Computed values

PtAs2 (Pa-3, No. 205), gap: HSE06, wavelength: 589, thickness: 500 by PBE with spin-orbit coupling, by independent particles and with the shift to HSE06's gap, at long wavelengths -> static refractive index (independent-particle approximation with spin-orbit coupling) 4.72, independent-particle birefringence in the long-wavelength limit including SOC 0.000